Simulation summary

| crystal | space group | method | atomic volume [Å³/atom] |
|---|---|---|---|
| VPdNi | P-6m2 | PET-OMat-S (machine-learned potential) | 13 |
| HfNb<sub>5</sub>C<sub>4</sub> | C2/m | r2SCAN | 13 |